First-principles data

Within PET-OMat-S+D3(BJ) (machine-learned potential), tetragonal LiOH in P4/nmm is found to have a conventional cell volume (Z = 2) of 50.35 Å³ and a volume per atom of 8.392 Å³.
Sn2Si15 in P2221 was studied in r2SCAN+rVV10, where its conventional cell volume equals 740.9 Å³ and its number of atoms in the cell equals 34.